Sc4TiAl in Cmmm / r2SCAN / Vzz(Ti): -2.51 ×10²¹ V/m² / Ti-site field-gradient asymmetry parameter: 0.11 / magnitude of the Ti quadrupole coupling constant: 15.0 MHz / highest zero-field quadrupole resonance frequency of the Ti nuclei: 3.21 MHz / Vzz(Al): 0.27 ×10²¹ V/m² / Al-site field-gradient asymmetry parameter: 0.70
monoclinic AgO₇P₂Sc in P2₁/c, at 300 K / r2SCAN / κL: 1.0 W/mK / kL (no isotope scattering): 1.0 W/mK / phonon thermal conductivity κph in grains of size 100 nm: 1.0 W/mK / phonon thermal diffusivity Dph: 0.48 mm²/s / volumetric specific heat at constant volume: 2.17 MJ/(m³ K)
hexagonal CrS₈Ta₄ in P6₃/mmc / r2SCAN / Vzz(Cr): -1.58 ×10²¹ V/m² / Cr-site field-gradient asymmetry parameter: 0.13 / magnitude of the Cr quadrupole coupling constant: 5.72 MHz / highest zero-field quadrupole resonance frequency of the Cr nuclei: 2.87 MHz
AlTc3O12 in R3c / r2SCAN shifted to the HSE06 gap / n(0): 1.96 / high-frequency dielectric constant ε∞: 3.83 / n(589 nm): 2.03 / zero-frequency electronic birefringence Δn(0): 0.047 / 589 nm birefringence: 0.054 / Abbe's number: 19
monoclinic O₅PdSe₂ in C2/c / r2SCAN+rVV10 / average phonon frequency of the Pd atoms: 180 cm⁻¹ / average phonon frequency of the Se atoms: 255 cm⁻¹ / average phonon frequency of the O atoms: 446 cm⁻¹
rhombohedral MgIn₂Te₄ (magnesium indium telluride) in R3̄m, at 300 K / r2SCAN+rVV10 / lattice thermal conductivity κL of an individual 100 nm crystallite along the a axis: 3.2 W/mK / grain-interior phonon thermal conductivity parallel to b at 100 nm grain size: 3.2 W/mK / c-axis κph within one 100 nm crystallite: 0.52 W/mK
La2PdIrIn4 in Amm2 / HSE06 / near-Fermi-level density of states (DOS, window half-width ≈ 0.2 eV): 0.493 states/eV per atom
orthorhombic tin selenide in Pnma, N replacing Se (NSe), in the growth that favours it most / r2SCAN+rVV10 with HSE06 band edges / defect formation enthalpy with the Fermi energy at midgap: 2.12 eV